According to HSE06, monoclinic Sr₂SiTe₂S₂ (P2₁/m, no. 11) has an electronic permittivity of 5.71, a refractive index of 2.39, a birefringence of 0.145, a reflectance below the gap of 0.168 and an electronic polarisability of 28.8 Å³ per formula unit.
At the r2SCAN+U and HSE06 level, monoclinic CoNiLa₃SrO₈ (Pm, no. 6) (remark: has imaginary modes) shows an electronic permittivity of 5.10, a refractive index of 2.26, a birefringence of 0.143, a reflectance below the gap of 0.149, an electronic polarisability of 25.7 Å³ per formula unit and a highest polar longitudinal frequency of 732 cm-1.
At the HSE06 level, orthorhombic CaRbBr₃ (Pnma, no. 62) shows an electronic permittivity of 2.82, a refractive index of 1.68, a birefringence of 0.006, a reflectance below the gap of 0.064 and an electronic polarisability of 15.4 Å³ per formula unit.
According to r2SCAN, rhombohedral RhAgS₂ (R-3m, no. 166) has an electronic permittivity of 11.9, an ionic permittivity of 0.23, a refractive index of 3.45, a birefringence of 0.122, a reflectance below the gap of 0.303 and an electronic polarisability of 14.5 Å³ per formula unit.
At the r2SCAN and r2SCAN+rVV10 level, monoclinic AgOCN (P2₁/m, no. 11) shows an electronic permittivity of 3.47, an ionic permittivity of 3.54, a refractive index of 1.86, a birefringence of 0.345, a reflectance below the gap of 0.091 and an electronic polarisability of 6.03 Å³ per formula unit.
At the HSE06 level, tetragonal Li₁₂Na₃CsGe₄O₁₆ (I4/m, no. 87) shows an electronic permittivity of 2.72, a refractive index of 1.65, a birefringence of 0.001, a reflectance below the gap of 0.060 and an electronic polarisability of 34.9 Å³ per formula unit.
According to r2SCAN+U and HSE06, cubic TiMnSr₂O₆ (Fm-3m, no. 225) has an electronic permittivity of 5.79, an ionic permittivity of 51.1, a refractive index of 2.41, a birefringence of 0.000, a reflectance below the gap of 0.170 and an electronic polarisability of 16.8 Å³ per formula unit.
According to r2SCAN and HSE06, hexagonal AlFeY₃S₇ (P6₃, no. 173) has an electronic permittivity of 6.31, an ionic permittivity of 9.40, a refractive index of 2.51, a birefringence of 0.030, a reflectance below the gap of 0.185 and an electronic polarisability of 37.6 Å³ per formula unit.
At the HSE06 level, rhombohedral MgCuF₆ (R-3, no. 148) shows an electronic permittivity of 3.44, a refractive index of 1.85, a birefringence of 0.074, a reflectance below the gap of 0.090 and an electronic polarisability of 9.66 Å³ per formula unit.
According to r2SCAN, cubic TiCa₆O₈ (Fm-3m, no. 225) has an electronic permittivity of 3.58, an ionic permittivity of 11.7, a refractive index of 1.89, a birefringence of 0.000, a reflectance below the gap of 0.095 and an electronic polarisability of 23.0 Å³ per formula unit.
According to r2SCAN, monoclinic Ca₂Sb₂O₂Se₃ (C2/m, no. 12) has an electronic permittivity of 11.4, an ionic permittivity of 158, a refractive index of 3.37, a birefringence of 1.641, a reflectance below the gap of 0.295 and an electronic polarisability of 36.8 Å³ per formula unit.
At the HSE06 level, monoclinic Li₆Rb₅B₁₁O₂₂ (C2, no. 5) shows an electronic permittivity of 2.33, a refractive index of 1.53, a birefringence of 0.033, a reflectance below the gap of 0.043 and an electronic polarisability of 39.8 Å³ per formula unit.
According to HSE06, monoclinic NbLi₂O₃ (C2/m, no. 12) has an electronic permittivity of 4.66, a refractive index of 2.16, a birefringence of 0.639, a reflectance below the gap of 0.135 and an electronic polarisability of 7.51 Å³ per formula unit.
At the HSE06 level, SrGa2S4 (Fddd) shows an electronic permittivity of 4.69, a refractive index of 2.16, a birefringence of 0.206, a reflectance below the gap of 0.135 and an electronic polarisability of 21.8 Å³ per formula unit.
At the HSE06 level, orthorhombic VF₅ (Pnma, no. 62) shows an electronic permittivity of 2.45, a refractive index of 1.57, a birefringence of 0.054, a reflectance below the gap of 0.049 and an electronic polarisability of 6.06 Å³ per formula unit.
Experimentally, HfSe2 (P-3m1) has an electronic permittivity of 8.05 (in the basal plane, infrared reflectivity) and a refractive index of 2.84. At the r2SCAN and r2SCAN+rVV10 level, rhombohedral HfSe₂ (R-3m, no. 166) shows an electronic permittivity of 9.05, an ionic permittivity of 23.7, a refractive index of 3.01, a birefringence of 1.043, a reflectance below the gap of 0.251 and an electronic polarisability of 13.5 Å³ per formula unit.
According to r2SCAN, melilite-type ZnSr₂Si₂O₇ has an electronic permittivity of 2.83, an ionic permittivity of 5.33, a refractive index of 1.68, a birefringence of 0.010, a reflectance below the gap of 0.065 and an electronic polarisability of 15.0 Å³ per formula unit.
At the HSE06 level, K4BeAs2 (R-3m) shows an electronic permittivity of 4.15, a refractive index of 2.04, a birefringence of 0.193, a reflectance below the gap of 0.117 and an electronic polarisability of 28.8 Å³ per formula unit.
Experiment gives K2PtF6 (P-3m1) a refractive index of 1.532 (single crystal, middle principal value). According to r2SCAN, K2PtF6 (P-3m1) has an electronic permittivity of 2.36, an ionic permittivity of 3.62, a refractive index of 1.53, a birefringence of 0.042, a reflectance below the gap of 0.045 and an electronic polarisability of 9.80 Å³ per formula unit.
At the r2SCAN level, orthorhombic SnSrS₃ (Pnma, no. 62) shows an electronic permittivity of 7.06, an ionic permittivity of 9.91, a refractive index of 2.66, a birefringence of 0.239, a reflectance below the gap of 0.205 and an electronic polarisability of 18.4 Å³ per formula unit.
According to r2SCAN, LiScF4 (I41/a) has an electronic permittivity of 2.44, an ionic permittivity of 7.43, a refractive index of 1.56, a birefringence of 0.030, a reflectance below the gap of 0.048 and an electronic polarisability of 4.80 Å³ per formula unit.
According to r2SCAN+U and HSE06, rhombohedral MnMgO₃ (R-3, no. 148) has an electronic permittivity of 4.97, an ionic permittivity of 6.88, a refractive index of 2.23, a birefringence of 0.328, a reflectance below the gap of 0.145 and an electronic polarisability of 6.57 Å³ per formula unit.
According to r2SCAN, orthorhombic Zn₂BaO₃ (Pna2₁, no. 33) has an electronic permittivity of 4.00, a lowest optical vibration at Γ of 35 cm⁻¹ and a highest vibration at Γ, with the longitudinal shift of 593 cm⁻¹.
According to r2SCAN and r2SCAN+rVV10, orthorhombic Ba₃BPS₇ (Pnma, no. 62) has an electronic permittivity of 4.57, an ionic permittivity of 6.70, a refractive index of 2.14, a birefringence of 0.117, a reflectance below the gap of 0.131 and an electronic polarisability of 39.8 Å³ per formula unit.
At the HSE06 level, M′-TaSmO₄ shows an electronic permittivity of 4.10, a refractive index of 2.03, a birefringence of 0.100, a reflectance below the gap of 0.115 and an electronic polarisability of 9.35 Å³ per formula unit.
According to HSE06, Sr7CaPd2O12 (R32) has an electronic permittivity of 4.25, a refractive index of 2.06, a birefringence of 0.060, a reflectance below the gap of 0.120 and an electronic polarisability of 39.6 Å³ per formula unit.
At the HSE06 level, NiRhF4 (P-1) shows an electronic permittivity of 3.37, a refractive index of 1.84, a birefringence of 0.299, a reflectance below the gap of 0.087 and an electronic polarisability of 7.34 Å³ per formula unit.
According to r2SCAN and HSE06, GdVO4 (I41/a) has an electronic permittivity of 4.40, an ionic permittivity of 11.4, a refractive index of 2.10, a birefringence of 0.080, a reflectance below the gap of 0.126 and an electronic polarisability of 9.27 Å³ per formula unit.
At the r2SCAN+U and HSE06 level, monoclinic VSnSrO₅ (C2/c, no. 15) shows an electronic permittivity of 3.80, an ionic permittivity of 11.7, a refractive index of 1.95, a birefringence of 0.121, a reflectance below the gap of 0.104 and an electronic polarisability of 12.7 Å³ per formula unit.
According to HSE06, cubic Na₃AsS₃ (P2₁3, no. 198) has an electronic permittivity of 4.05, a refractive index of 2.01, a birefringence of 0.000, a reflectance below the gap of 0.113 and an electronic polarisability of 18.7 Å³ per formula unit.
According to HSE06, monoclinic MoFeLiO₄Cl (P2₁/m, no. 11) has an electronic permittivity of 3.37, a refractive index of 1.84, a birefringence of 0.089, a reflectance below the gap of 0.087 and an electronic polarisability of 13.0 Å³ per formula unit.
At the HSE06 level, BeP2N4 (R-3) shows an electronic permittivity of 4.12, a refractive index of 2.03, a birefringence of 0.024, a reflectance below the gap of 0.115 and an electronic polarisability of 7.88 Å³ per formula unit.